compound	space group	case	method	remark	result
GaN/a-Sc$_{0.9}$Al$_{0.1}$O$_{1.5}$ interface	-	-	r2SCAN with hybrid band edges	a learned potential made the glass	valence-edge offset (hole barrier) 0.938 eV
Al9Tl3N2	P-3m1	-	r²SCAN	-	N(E) within ~0.4 eV of E$_F$ 0.331 states/eV per atom
In$_6$Ba$_2$Ge$_3$	#189	-	r²SCAN	elastically unstable	elastic tensor component C$_{11}$ 44.8 GPa; elastic tensor component C$_{12}$ 46.0 GPa; elastic tensor component C$_{13}$ 30.3 GPa; elastic tensor component C$_{33}$ 63.5 GPa; elastic tensor component C$_{44}$ 1.1 GPa
NaRbO	#129	-	r²SCAN	-	m*$_{DOS}$ (electrons) 0.35 m0; conduction-band effective DOS at room temperature 5.1e+18 cm⁻³; ΔE to next CB 0.63 eV; hole eff. mass 4.1 m0; hole density-of-states effective mass 6.4 m0; N$_v$ at room temperature 4e+20 cm⁻³
ZrHfO$_4$	#7	Ga–Ga defect pair (Ga$_{\mathrm{Hf}}$–Ga$_{\mathrm{Hf}}$), long-range-ordered alloy	HSE06	the host may rearrange around Ga_Hf–Ga_Hf(0)	transition level (0/2-) above E$_v$ 1.67 eV; transition level (0/2-) below E$_c$ 3.91 eV
In$_{0.125}$Al$_{0.75}$Ga$_{0.125}$N/GaN heterojunction, pseudomorphic on GaN(0001)	-	-	HSE06 + spin-orbit coupling	-	conduction-band edge of GaN above that of In$_{0.125}$Al$_{0.75}$Ga$_{0.125}$N -0.494 eV; theoretical bandgap of In$_{0.125}$Al$_{0.75}$Ga$_{0.125}$N 4.08 eV; theoretical bandgap of GaN 3.22 eV
ZnGd$_2$O$_4$	#12	-	r²SCAN	-	root-mean-square displacement of Gd along one axis at 0 K 0.031 Å; root-mean-square displacement of Zn along one axis at 0 K 0.052 Å; root-mean-square displacement of O along one axis at 0 K 0.057 Å
AlMoSiN	P63mc	-	PBEsol+SOC	-	N(E) within ~0.2 eV of E$_F$ 0.522 states/eV per atom
C11H12N2O2	P21	-	r2SCAN+rVV10	-	C 2p PDOS per atom integrated over occupied states 2.7; VBM-referenced center of mass of the occupied C 2p partial DOS -5.00 eV; H 1s PDOS per atom integrated over occupied states 0.7; VBM-referenced center of mass of the occupied H 1s partial DOS -5.92 eV; O 2p PDOS per atom integrated over occupied states 4.7; VBM-referenced center of mass of the occupied O 2p partial DOS -3.35 eV
CuAg$_2$Co$_3$	#12	-	r²SCAN	-	formation energy 0.28 eV atom⁻¹
Be$_2$Gd$_2$GeSi	#187	-	r²SCAN	-	interband ε$_2$ averaged over 800–2500 nm 6.2
AlGaMgTe$_2$Se$_2$	#1	-	r2SCAN+rVV10	-	highest phonon frequency ω$_{max}$ 368 cm⁻¹; maximum ω$_{LO}$(Γ) 368 cm⁻¹; ⟨ω$_{ph}$⟩ 170 cm⁻¹; first-moment Debye temperature 326 K; widest phononic band gap 33 cm⁻¹; energy of zero-point lattice vibrations 31.6 meV per atom